First-principles data

## K₂FeP₂O₇ (P4̄2₁m)
r2SCAN+U results
cell volume V: 363.1 Å³
number of atoms in the cell: 24

## B2 ScZn (Pm3̄m)
PET-OMAD-S (machine-learned potential) results
cell volume V (Z = 1): 35.93 Å³